Calculated properties

compound; symmetry; case; method; result
Mn7Pd9; I4/mmm; -; r2SCAN + SOC; "magnetic anisotropy constant K -0.75 MJ/m³; magnetocrystalline anisotropy energy -0.16 meV per magnetic atom; magnetic polarization J (spin only) 0.22 T"
Rb3K2IrO6; C2/m; -; DFT-r2SCAN; cohesive energy per atom with spin-orbit coupling (SOC) 3.60 eV/atom
Ti2AlSb3; No. 115; -; DFT-r2SCAN; "per-atom electron population of the occupied Ti(3d) states 3.0; normalized first moment of the occupied Ti 3d projected density of states about EF -1.49 eV; per-atom electron population of the occupied Al(3p) states 2.2; per-atom electron population of the occupied Sb(5s) states 1.6; normalized first moment of the occupied Sb 5s projected density of states about EF -9.46 eV; per-atom electron population of the occupied Sb(5p) states 3.5"
SrYAgSn; No. 216; -; DFT-r2SCAN; "nearest-neighbour Sr–Ag distance 3.31 Å; nearest-neighbour Sr–Sn distance 3.31 Å; nearest-neighbour Y–Ag distance 3.31 Å"
KCoIO6; No. 149; -; DFT-r2SCAN; calculated Eg 0.9 eV
Mg2Ge2P3As; C2; -; DFT-r2SCAN; "lattice parameter a 12.17 Å; cell parameter along the b axis 5.794 Å; unit-cell edge length c 5.833 Å; crystal density 3.312 g/cm3; average nearest-neighbour interatomic distance 2.396 Å"
Ba2Bi3; No. 71; biaxially strained by -1% in the (001) plane; DFT-PBEsol; lowest zone-center optical phonon frequency (negative if imaginary) 35.53 1/cm
NbS in contact with AlGaN2(000-1); -; -; DFT-r2SCAN; specific interface energy γi 1.17 J/m2
Na4P2Se6; No. 12; -; r2SCAN+rVV10; volume per atom 25 Å³/atom
K2Tl3Br5; No. 12; -; r2SCAN + SOC; "energy separation of the spin-split valence bands 0.00 meV; spin-splitting parameter α of the valence band 0.00 eV Å; CB spin splitting 0.00 meV; conduction band spin splitting parameter αc 0.00 eV Å"
C7H8CuIN2O; No. 2; (001) surface plane, H-terminated, with H (out of CH), a half layer of C, C (out of CH), 2 H, C and H beneath; r2SCAN+rVV10; perpendicular relaxation of the outermost hydrogen atoms away from the slab's central plane -0.04 Å
Sr3Sb2Te2S4; No. 166; -; r2SCAN+rVV10; energy offset between the first and second valence bands 0.38 eV